Simulation summary

crystal	space group	theory	formation energy per atom [eV per atom]
P4 Sn3	No. 215	DFT (PBEsol)	0.06